[GW (G₀W₀@r2SCAN)] Ba2Cu3VS6 (C2/c, No. 15): renormalisation factor Z at the valence-band maximum = 0.69, CBM quasiparticle weight Z = 0.66
[GW (G₀W₀@r2SCAN)] Cu3POSe3 (Cm): renormalisation factor Z at the valence-band maximum = 0.72, CBM quasiparticle weight Z = 0.76
[GW (G₀W₀@r2SCAN)] Ruddlesden–Popper NaNdTiO4 (P4/nmm, No. 129): renormalisation factor Z at the valence-band maximum = 0.76, CBM quasiparticle weight Z = 0.76
[GW (G₀W₀@HSE06)] Fe2O(PO4) (C2/c): renormalisation factor Z at the valence-band maximum = 0.64, CBM quasiparticle weight Z = 0.63
[GW (G₀W₀@r2SCAN)] CaIr2O6 (P-31m): renormalisation factor Z at the valence-band maximum = 0.65, CBM quasiparticle weight Z = 0.63
[GW (G₀W₀@r2SCAN)] K2Cd2O3 (P21/c, No. 14): renormalisation factor Z at the valence-band maximum = 0.72, CBM quasiparticle weight Z = 0.80, computed band gap with SOC = 2.15 eV, computed SOC-corrected minimum direct gap = 2.15 eV
[GW (G₀W₀@r2SCAN)] DyNiBi (F-43m): renormalisation factor Z at the valence-band maximum = 0.77, CBM quasiparticle weight Z = 0.71